First-principles data

Task: estimate the r²SCAN+rVV10 result for Si (100) with an a-Si3N4 overlayer, slab 3 of 3 (remark: an idealized interface; not checked against measurements).
Answer: reciprocal of the relaxed-ion interface capacitance per unit area 6.4 m²/F and ΔEOT (relaxed ions) 2.2 angstrom

Task: estimate the r²SCAN+rVV10 result for W (100) (Im-3m) with a HfZrO4 (001) (P21) overlayer (remark: an idealized interface; this method failed its lab check).
Answer: reciprocal of the relaxed-ion interface capacitance per unit area -0.3 m²/F and ΔEOT (relaxed ions) -0.1 angstrom

Q: What does r²SCAN+rVV10 give for single-layer ZrS2 with a SrF2 (111) (Fm-3m) overlayer (remark: an idealized interface; this method failed its lab check)?
A: The reciprocal of the relaxed-ion interface capacitance per unit area is 5.7 m²/F and the ΔEOT (relaxed ions) is 2.0 angstrom.

Q: What does r²SCAN+rVV10 give for Pca21 HfO2(100) on Fm-3m TaN(100) (remark: an idealized interface; this method failed its lab check)?
A: The reciprocal of the relaxed-ion interface capacitance per unit area is 0.4 m²/F and the ΔEOT (relaxed ions) is 0.1 angstrom.